DFT results

compound & space group & method & remark & Debye temperature from elastic constants [K] \\
\hline
Sc2Co2Al & #71 & r2SCAN & - & 375.5 \\
SrGe2O5 & #2 & rigid-ion Morse (force field) & doubtful & 418.8 \\
IrHgSe4 & #10 & PBEsol & - & 204.8 \\
B5N4As & #44 & PET-OMat-S (machine-learned potential) & - & 1351 \\